SiC$_{3}$ (space group R3m)
functional: GFN1-xTB (tight binding)
cell volume (hexagonal axes, 12 atoms): 99.61 Å³